{"formula": "RbKBaSrCl₆", "sg": "#146", "xc": "PBEsol", "unit cell volume (hexagonal axes) [Å³]": 1047, "number of atoms in the cell": 30, "volume per atom [Å³]": 34.90}
{"formula": "Rb₂KCl₃", "sg": "#164", "xc": "PET-MAD-S 1.6 (machine-learned potential)", "unit cell volume (6 atoms) [Å³]": 206.4}
{"formula": "ZrPdSn", "sg": "#216", "xc": "r²SCAN", "unit cell volume (12 atoms) [Å³]": 257.2}
{"formula": "TaVS5", "sg": "Pm", "xc": "PET-MAD-S 1.6 (machine-learned potential)", "unit cell volume (Z = 1) [Å³]": 146.2, "volume per atom [Å³]": 20.88}
{"formula": "Sc₃BBi", "sg": "#221", "xc": "PBEsol", "unit cell volume (5 atoms) [Å³]": 99.07, "volume per atom [Å³]": 19.81}
{"formula": "AgAlB₄C₄", "sg": "#10", "xc": "PET-MAD-S 1.6 (machine-learned potential)", "unit cell volume [Å³]": 96.00, "number of formula units Z": 1}
{"formula": "YPt₃Ge", "sg": "#99", "xc": "r2SCAN+rVV10", "unit cell volume (5 atoms) [Å³]": 91.90}
{"formula": "manganese dihydride", "sg": "#139", "xc": "r²SCAN", "remark": "not the ground state", "unit cell volume (6 atoms) [Å³]": 42.37}